## cubic PtGaGe (space group F-43m)
DFT-PBEsol results
E_f: -0.5 eV per atom

## tetragonal Sc2AsBi (space group P4/mmm)
MS2 results
E_f: -1.0 eV per atom

## monoclinic AgPtBr2F4 (space group C2/m)
DFT-r2SCAN results
E_f: -1.1 eV per atom

## CuFeSc2O5 (space group P-6m2)
r2SCAN+U+rVV10 results
E_f: -2.7 eV per atom